DFT results

We ran r2SCAN+rVV10 on t-HfO2(001) on a PdSe2(001) substrate and found that its work of separation (WoS) is 0.38 J m-2, its shortest interfacial contact distance is 2.76 Å and its interface dipole barrier is 0.20 eV.
We ran r2SCAN+rVV10 on GaS(0001) on a LuNbO4(22-1) substrate and found that its work of separation (WoS) is 0.29 J m-2, its shortest interfacial contact distance is 2.35 Å and its interface dipole barrier is 0.30 eV.
We ran r2SCAN+rVV10 on Ba3SiO5(112) on a Ta3N5(001) substrate and found that its work of separation (WoS) is 1.36 J m-2, its shortest interfacial contact distance is 2.01 Å and its interface dipole barrier is -2.97 eV.
When Fm-3m TbAs(100) on Fm-3m PaAs(100), fit 2 is calculated with r2SCAN+rVV10, the work of separation (WoS) is 1.06 J m-2, the shortest interfacial contact distance is 2.94 Å and the ΔΦ (TbAs relative to PaAs) is 0.664 eV.
When Zr(0001) on a ScPt3(111) substrate is calculated with r2SCAN+rVV10, the work of separation (WoS) is 4.70 J m-2, the shortest interfacial contact distance is 2.77 Å and the ΔΦ (Zr relative to ScPt3) is -0.547 eV.
When TiN(100) on a KNbO3(010) substrate is calculated with r2SCAN+rVV10 (remark: this method failed a lab check: work of separation), the work of separation (WoS) is 1.08 J m-2.
We ran r2SCAN+rVV10 on Fe(110) on SiO2(100) (rutile structure) (remark: this method failed a lab check: a work of adhesion's change between two substrates) and found that its interfacial cleavage energy is 0.78 J m-2, its interfacial work of adhesion (bounded above by 2γ of the metal) is 0.78 J m-2 and its wetting angle θ is 137 °. In experiments on Fe on SiO2, the work of adhesion is 0.913 J/m² (1873 K, liquid metal, in H2, sessile drop).
We ran r2SCAN+rVV10 on tetragonal MoO2(101) on a Na3P(0001) substrate (remark: this method failed a lab check: work of separation) and found that its work of separation (WoS) is 0.95 J m-2.
When BaCl2(001) on an InSb(111)A substrate is calculated with r2SCAN+rVV10, the work of separation (WoS) is 0.54 J m-2 and the shortest interfacial contact distance is 2.76 Å.
When HoRh(110) on a Cu3TaSe4(110) substrate is calculated with r2SCAN+rVV10 (remark: this method failed a lab check: work of separation), the work of separation (WoS) is 1.51 J m-2.
When NdAlO3(0001) on a BeO(0001)A substrate, fit 2 is calculated with r2SCAN+rVV10, the work of separation (WoS) is 2.79 J m-2, the shortest interfacial contact distance is 1.51 Å and the interface dipole barrier is 1.50 eV.
When PdCu3(111) on a LiZn(111) substrate is calculated with r2SCAN+rVV10, the work of separation (WoS) is 2.06 J m-2, the shortest interfacial contact distance is 2.38 Å and the ΔΦ (PdCu3 relative to LiZn) is 2.01 eV.
We ran r2SCAN+rVV10 on Pm-3m YbPd(110) on Pm-3m LaPb3(110) and found that its work of separation (WoS) is 1.79 J m-2, its shortest interfacial contact distance is 2.72 Å and its ΔΦ (YbPd relative to LaPb3) is -0.70 eV.
We ran r2SCAN+rVV10 on NbSe2Cl2 in bilayer form (remark: this method failed a lab check: work of separation) and found that its reversible work of separation per unit interface area is 0.233 J m-2.
We ran r2SCAN+rVV10 on YI3(0001) on a cubic GeTe(111) substrate and found that its work of separation (WoS) is 0.259 J m-2, its shortest interfacial contact distance is 3.63 Å and its interface dipole barrier is -0.333 eV.
When Pnma GeS(100) on P-3m1 HfS2(0001) is calculated with r2SCAN+rVV10, the work of separation (WoS) is 0.33 J m-2, the shortest interfacial contact distance is 3.17 Å and the interface dipole barrier is -0.31 eV.